{"compound": "MgCrV(PO4)2F2", "space_group": "P-1", "system": "at 600 K", "method": "r²SCAN+U", "frequency below which heat is carried in 100 nm grains (50%) [cm-1]": 118, "frequency below which heat is carried in 100 nm grains (90%) [cm-1]": 383}
{"compound": "Na2LiIrO4", "space_group": "P2/m, #10", "system": "at 600 K", "method": "DFT (r2SCAN)", "frequency below which heat is carried in 100 nm grains (50%) [cm-1]": 107, "frequency below which heat is carried in 100 nm grains (90%) [cm-1]": 487}
{"compound": "BiSb3Te6", "space_group": "Cm, #8", "system": "at 300 K", "method": "r²SCAN+rVV10", "frequency below which heat is carried in 100 nm grains (50%) [cm-1]": 30, "frequency below which heat is carried in 100 nm grains (90%) [cm-1]": 97}
{"compound": "TlErP2Se6", "space_group": "P21, #4", "system": "at 600 K", "method": "r²SCAN+rVV10", "frequency below which heat is carried in 100 nm grains (50%) [cm-1]": 22, "frequency below which heat is carried in 100 nm grains (90%) [cm-1]": 60}